Computed values

With LDA, we obtain for orthorhombic niobium silicide (NbSi) (Cmmm) a density of electronic states g(E) within roughly 0.4 eV on either side of the Fermi level of 0.533 states/eV per atom.
With r2SCAN, we obtain for orthorhombic tantalum iridium silicide (TaIrSi) (Pnma) a density of electronic states g(E) within roughly 0.4 eV on either side of the Fermi level of 0.266 states/eV per atom, an isotropic shear modulus μ (Hill approximation) of 139.6 GPa, a VRH Young's modulus of 358.9 GPa, a Poisson's ratio νH in the Hill approximation of 0.285, a longitudinal sound velocity vl (polycrystalline) of 5.540 km s⁻¹ and a polycrystalline shear wave velocity of 3.036 km s⁻¹.
With HSEsol+SOC, we obtain for monoclinic Co2CuFeLa4Ge8 (Cm) (at 2.5 GPa) a density of electronic states g(E) within roughly 0.4 eV on either side of the Fermi level of 0.314 states/eV per atom.
Calculations on a neutral Ti antisite on the Zr site (Ti_Zr) in hexagonal TiZrCSe (P6_3mc) (32-atom cell) with PBEsol yield a density of electronic states g(E) within roughly 0.4 eV on either side of the Fermi level of 0.286 states/eV per atom.
Calculations on a neutral Sn vacancy (V_Sn) in tetragonal Ru2InSn intermetallic (P4/mmm) (32-atom cell) with r2SCAN yield a density of electronic states g(E) within roughly 0.4 eV on either side of the Fermi level of 0.885 states/eV per atom.
Calculations on orthorhombic InGeBi (Pnma) with TM (remark: doubtful) yield a density of electronic states g(E) within roughly 0.4 eV on either side of the Fermi level of 0.477 states/eV per atom.
Calculations on orthorhombic hafnium cobalt germanide (HfCoGe) (Pnma) (+1% uniaxial strain along [010]) with PBEsol yield a density of electronic states g(E) within roughly 0.4 eV on either side of the Fermi level of 0.709 states/eV per atom, an E_strain of 0.855 meV atom⁻¹ and a σ (uniaxial, tension positive) of 1.812 GPa.
With optB88-vdW, we obtain for triclinic tantalum tungsten molybdenum sulfide (TaW2MoS8) (P1) a density of electronic states g(E) within roughly 0.4 eV on either side of the Fermi level of 0.264 states/eV per atom.
With PBEsol, we obtain for a neutral Ge-on-Sc antisite in ScGe3 (Cmcm) (32-atom cell) a density of electronic states g(E) within roughly 0.4 eV on either side of the Fermi level of 0.367 states/eV per atom.
With LDA, we obtain for monoclinic Sc6Zn6SnPb2 intermetallic (C2/m) (at 6 GPa) a density of electronic states g(E) within roughly 0.4 eV on either side of the Fermi level of 0.727 states/eV per atom.
Calculations on monoclinic MoHf5C4N2 (C2/m) with r2SCAN yield a density of electronic states g(E) within roughly 0.4 eV on either side of the Fermi level of 0.244 states/eV per atom.
With LDA, we obtain for hexagonal niobium molybdenum aluminum carbide (Nb2Mo2AlC3) (P6_3/mmc) a density of electronic states g(E) within roughly 0.4 eV on either side of the Fermi level of 0.464 states/eV per atom.
With vdW-DF-C09, we obtain for a neutral Ti vacancy (V_Ti) (site 2 of 2) in rhombohedral titanium niobium carbide (TiNbC) (R3m) (24-atom cell) a density of electronic states g(E) within roughly 0.4 eV on either side of the Fermi level of 0.657 states/eV per atom.
Calculations on substitutional Mo on the Au site (Mo_Au) in L12 CuAu3 (1 in 24) with r2SCAN (remark: doubtful) yield a density of electronic states g(E) within roughly 0.4 eV on either side of the Fermi level of 0.321 states/eV per atom, a net μ_spin per cell of 3.288 Bohr magnetons and a largest local spin magnetic moment μ_spin of 2.401 Bohr magnetons.
Calculations on Fe6C3N2 (R-3m) (at 6 GPa) with LDA yield a density of electronic states g(E) within roughly 0.4 eV on either side of the Fermi level of 0.817 states/eV per atom.
Calculations on orthorhombic cobalt aluminum germanide (Co6Al5Ge) (Cmmm) with AM05 yield a density of electronic states g(E) within roughly 0.4 eV on either side of the Fermi level of 0.579 states/eV per atom, a degree of spin polarisation around EF of 13.75 % and a largest local spin magnetic moment μ_spin of 0.245 Bohr magnetons.
Calculations on a neutral Se vacancy (V_Se) in cubic Sc4SeS3 (Pm-3m) (32-atom cell) with HSE06 yield a density of electronic states g(E) within roughly 0.4 eV on either side of the Fermi level of 0.454 states/eV per atom.
With r2SCAN+SOC, we obtain for trigonal PtAu2Cu9 intermetallic (P-3m1) a density of electronic states g(E) within roughly 0.4 eV on either side of the Fermi level of 0.261 states/eV per atom.
Calculations on Rh8CuNi (P4/mmm) (1 + 1 superlattice) with TM yield a density of electronic states g(E) within roughly 0.4 eV on either side of the Fermi level of 1.424 states/eV per atom.
With vdW-DF2, we obtain for a neutral Zr vacancy (site 1 of 2) in Zr4SnC2Sb (P-6m2) (32-atom cell) a density of electronic states g(E) within roughly 0.4 eV on either side of the Fermi level of 0.411 states/eV per atom.
With r2SCAN, we obtain for tetragonal nickel palladium zinc arsenide (NiPdZn2As2) (P-4m2) a density of electronic states g(E) within roughly 0.4 eV on either side of the Fermi level of 0.308 states/eV per atom and an ω_max(Γ) of the simulation cell of 234.0 cm^-1.
With HISS, we obtain for tetragonal Ni7Pd9 intermetallic (I4/mmm) (remark: doubtful: it relaxed to a cell whose proportions differ from the given one's by over 8%) a density of electronic states g(E) within roughly 0.4 eV on either side of the Fermi level of 0.271 states/eV per atom, a degree of spin polarisation around EF of -14.84 % and a largest local spin magnetic moment μ_spin of 1.670 Bohr magnetons.
Calculations on CoCu3 (C2/m) with r2SCAN yield a density of electronic states g(E) within roughly 0.4 eV on either side of the Fermi level of 0.448 states/eV per atom, a degree of spin polarisation around EF of -38.81 % and a largest local spin magnetic moment μ_spin of 1.947 Bohr magnetons.
Calculations on tetragonal TaSn2 intermetallic (I4/mcm) with SOGGA yield a density of electronic states g(E) within roughly 0.4 eV on either side of the Fermi level of 0.561 states/eV per atom.